With r2SCAN, we obtain for the (100) surface of SrMnSbF (space group P4/nmm) (ending in SrMnSbF over SrMnSbF) an outer atoms move out from slab middle (Sr) of -0.27 Å, an outer atoms move out from slab middle (Mn) of -0.19 Å, an outer atoms move out from slab middle (Sb) of 0.14 Å and an outer atoms move out from slab middle (F) of -0.21 Å.